DFT results

InTaS2 (space group P63/mmc) by r²SCAN → total spin moment 0.00 μB/formula unit
hexagonal NaMgBi (space group P-62m) by r²SCAN → total spin moment 0.00 μB/formula unit